Simulation summary

compound  space group  method  maximum polar LO phonon wavenumber [cm-1]
monoclinic MgRuO₄  #13  PBEsol+U  760
Ag2In2TeS3  C2  r²SCAN and r²SCAN+rVV10  336